Computed values

Formula & Space group & Method & Remark & Result \\
\hline
Au2SnBi & P-6m2 & DFT (r2SCAN) & - & calculated density 12.22 g/cm3; cohesive energy of the solid 3.15 eV/atom; density of states at the Fermi energy 0.41 per eV per atom \\
CsPt$_4$Ge$_4$ & I4/m, no. 87 & DFT (r2SCAN) & - & hyperbolic window width ΔE 0.00 eV; chroma C* 1; CIELAB lightness 75; CIE a* -1; b* value 1; minimum ħω_p over polarizations 2.65 eV \\
CsBrF$_6$ & R$\bar{3}$, no. 148 & PW91 & doubtful & directionally averaged hole effective mass (harmonic mean) 4.707 m_e \\
CaCu2O3 & Pmmn & DFT (r2SCAN) & - & largest minus smallest plasma energy calculated with r2SCAN 6.38 eV \\
YBiSe$_3$ & Pnma, no. 62 & DFT (LDA) & - & net magnetization 0.00 Bohr magnetons per atom \\
Pb3(PF6)F5 & P1 & hybrid DFT (HSE06) & - & theoretical smallest direct band-gap energy E$_g$,dir 6.41 eV \\
YCu$_2$As$_2$ & I4/mmm, no. 139 & DFT (r2SCAN) & - & volume 17.5 A^3/atom \\
AgCrOF2 & I4/mcm & r2SCAN+rVV10 & - & theoretical smallest direct band-gap energy E$_g$,dir 1.63 eV \\